First-principles data

We ran r²SCAN+U shifted to the HSE06 gap on CaMg14NiO16 [Pmmm] and found that its direct-transition absorption onset at α = 1 × 10⁴ cm⁻¹ is 5.39 eV, its calculated absorption onset relative to the band gap is 0.00 eV, its α_direct at λ = 589 nm is 0.00 per μm and its ideal PCE at 0.5 μm absorber thickness (direct transitions only) is 0.0 %.
When CuCl2 [Pnnm] is calculated with r2SCAN, the ΔEf is -0.75 eV/atom. In the lab, CuCl2 (C2/m) shows a formation enthalpy of -220.1 kJ/mol (298 K).
We ran r²SCAN+U on Cr3V(PO4)6 [P1] and found that its effective mass of holes at 7° to the ac-plane normal is 3.7 m_e, its hole mass along an axis tilted 13° from [10−1] is 6.6 m_e and its hole mass along an axis tilted 15° from [101] is 10 m_e.
We ran r2SCAN on the random-alloy phase of Co0.5Fe0.5Al [Pm-3m] and found that its average magnitude of the local Co spin moment (atomic spheres) is 0.41 μ_B and its average magnitude of the local Fe spin moment (atomic spheres) is 1.63 μ_B.
When C4H4Mo2N2O6 [Pbca] is calculated with r²SCAN+rVV10, the conduction-band effective mass is 0.49 m_e.
When the Si_Hf-Sr_Hf complex in polar orthorhombic HfO2 [Pca2_1] is calculated with r2SCAN (remark: the host may rearrange around Si_Hf–Sr_Hf(0)), the metastable (0/−) CTL above the VBM is 0.88 eV.
We ran r2SCAN on Ca2CdO2Cl2 [C2/m] and found that its conduction-band effective mass is 0.49 m_e.
When AcNF [C2/m] is calculated with r²SCAN shifted to the HSE06 gap, the calculated absorption onset relative to the band gap is 0.21 eV, the direct-transition absorption onset at α = 10 × 10⁴ cm⁻¹ is 3.59 eV, the α_direct at λ = 589 nm is 5.6 per μm and the ideal PCE at 0.5 μm absorber thickness (direct transitions only) is 24.5 %.
We ran r2SCAN on Hf2MnPt9 [P4/mmm] and found that its density of states at the Fermi energy including spin-orbit interaction is 0.51 per eV per atom and its E_coh (SOC) is 6.05 eV/atom.
We ran r²SCAN+U on SrFe2O4 [P2_1/m] (calculated at 300 K) and found that its phonon frequency at which cumulative κ_lat reaches 50% of the total is 65 cm-1 and its phonon frequency at which cumulative κ_lat reaches 90% of the total is 203 cm-1.
When the Ir(001)/IrO2(110) (rutile structure) interface is calculated with r²SCAN+rVV10, the work of separation (WoS) is 2.73 J/m², the work of adhesion (limited to the metal's work of cohesion) is 2.73 J/m², the wetting angle θ is 103 degrees and the equilibrium interface separation deq is 1.61 Å.
We ran r²SCAN shifted to the HSE06 gap on LiCuMgF6 [P4_2nm] and found that its index of refraction at 589 nm for light polarized perpendicular to the c-axis is 1.61 and its n (E ∥ c, λ = 589 nm) is 1.66.
When a Fe_Mg center in Li2MgSi [P-43m] (direct coordinates 0 0.5 0.5, Wyckoff symbol 3c) is calculated with r²SCAN with HSE06 band edges, the (+/0) CTL above the VBM is 0.18 eV, the (+/0) CTL below the CBM is 0.31 eV, the (0/−) CTL above the VBM is 0.43 eV and the (0/−) CTL below the CBM is 0.07 eV.
We ran r²SCAN+rVV10 on melt-quenched amorphous SnO2–SiO2–WO3 (57 mol% SnO2, 29 mol% SiO2, 14 mol% WO3) (remark: a learned potential made the glass) and found that its average Born effective charge of O is -1.88 e, its average Born effective charge of Si is 3.51 e, its average Born effective charge of Sn is 4.03 e and its average Born effective charge of W is 5.20 e.
When Ca2CdBr6 [C2/m] is calculated with HSE06, the calculated monolayer band gap is 4.93 eV.
When C4H14Cl2N2Pd [P2_1/c] is calculated with HSE06, the calculated Eg is 4.18 eV.
When GaAlN2 [I-42d] (-0.75% biaxial strain in the (001) plane) is calculated with r2SCAN (remark: without LO-TO splitting), the highest Γ-point phonon frequency is 737 cm-1.
We ran r2SCAN on Mg4Ag4Zn3 [I4/mmm] and found that its mean atoms-in-molecules (AIM) charge on Mg is 1.56 e, its mean atoms-in-molecules (AIM) charge on Ag is -0.95 e and its mean atoms-in-molecules (AIM) charge on Zn is -0.81 e.
We ran r²SCAN+rVV10 on amorphous Al56Hf39Ti5 oxide (remark: a learned potential made the glass) and found that its harmonic specific heat at 100 K is 0.142 J/(g K), its harmonic specific heat at 150 K is 0.230 J/(g K), its harmonic specific heat at 200 K is 0.306 J/(g K), its harmonic specific heat at 250 K is 0.366 J/(g K), its harmonic specific heat at 300 K is 0.412 J/(g K) and its harmonic specific heat at 400 K is 0.473 J/(g K).
When α-Mg2P2O7 is calculated with r2SCAN (remark: without LO-TO splitting), the highest Γ-point phonon frequency is 1243 cm-1.
When IrTe2Br [R3m] is calculated with r²SCAN+rVV10, the energy offset between the first and second valence bands is 0.00 eV.
We ran HSE06 with spin–orbit coupling on the junction between In0.875Al0.125P and InAs0.125P0.875, coherently strained to (001)-oriented InP and found that its conduction-band offset (InAs0.125P0.875 minus In0.875Al0.125P) is -0.225 eV, its valence-band offset (In0.875Al0.125P minus InAs0.125P0.875) is -0.114 eV, its calculated band gap of In0.875Al0.125P is 1.573 eV and its calculated band gap of InAs0.125P0.875 is 1.234 eV.
We ran r2SCAN on NdPdSn [P-62m] and found that its absorptive part of the interband relative permittivity at 3 eV is 19 and its absorptive part of the interband relative permittivity at 5 eV is 7.5.
We ran r2SCAN on the Ti5NbZn6 (001) surface [Immm] (11.9 Å thick film) and found that its total magnetic moment per atom is 0.37 μB/atom.